Calculated properties

Cu₄Hf₂YSi₄ [Immm, No. 71]; r²SCAN; bulk resistivity times mean free path along the axis where the product is largest 25.8 ×10⁻¹⁶ Ω m²